r²SCAN run on Zn₄CoTi₅ (P4/mmm) finished: Ti 3d projected DOS at the Fermi level (states/eV per Ti atom) = 0.66, Co 3d projected DOS at the Fermi level (states/eV per Co atom) = 0.28, Zn 3d projected DOS at the Fermi level (states/eV per Zn atom) = 0.009
r2SCAN + spin-orbit coupling run on CeLi₂N₂ (P-3m1), holes (remark: The undoped crystal's own electrons and holes change the coefficient by 10 μV/K or more up to 10¹⁸ per cm³ at 900 K, and the second set's often at heavier doping and lower temperature too. Those values hang on the gap, and on giving electrons and holes the same relaxation time. r2SCAN usually makes a gap too narrow. HSE06 gives these bands a gap of 2.68 eV) finished: maximum power factor divided by relaxation time at 300 K with a Seebeck coefficient magnitude of at least 100 μV/K = 8.4 ×10¹⁰ W/(m K² s)
r²SCAN run on dimagnesium cobalt pentahydride (I4mm) finished: electron density-of-states effective mass = 1.1 m₀, effective density of states in the conduction band at 300 K = 2.9e+19 cm⁻³, energy difference between the first and second conduction bands = 2.05 eV, hole effective mass mh* = 0.71 m₀, hole density-of-states effective mass = 0.69 m₀, effective density of states for holes at T = 300 K = 1.4e+19 cm⁻³
r2SCAN+rVV10 run on WAsS2 (P3) finished: volume per atom = 20.9 Å3/atom